Computed values

With r²SCAN, we obtain for Ir₂Ag₃LiO₆ (space group C2/m) an average on-site harmonic force constant for lithium of 36 N/m, an average on-site harmonic force constant for silver of 121 N/m, an average on-site harmonic force constant for iridium of 571 N/m and an average on-site harmonic force constant for oxygen of 203 N/m. With r²SCAN, we obtain for AuYLa (space group P4/nmm) a real relative permittivity (n² − k²) at 633 nm of -3.9 and an absorptive part ε2 of the complex permittivity for 633 nm light of 21. With r²SCAN, we obtain for Co and Mg on each other's sites in C14 Co₂Mg (space group P6₃/mmc) (charge: 0) an energy required to interchange two atoms on nearby lattice sites of 1.18 eV. With r2SCAN+U, we obtain for Na6MnCl8 (space group Fm-3m) a phonon free energy Fph(50 K) of 28 meV per atom, a phonon free energy Fph(100 K) of 24 meV per atom, a phonon free energy Fph(200 K) of 4 meV per atom, a phonon free energy Fph(298 K) of -28 meV per atom, a phonon free energy Fph(600 K) of -167 meV per atom and a phonon free energy Fph(1000 K) of -411 meV per atom.